Computed values

* AuNO2F6 (P2/m), at 1 GPa: r²SCAN+D3(BJ) lowest ω_opt(Γ) (< 0 if imaginary) 51.10 cm^-1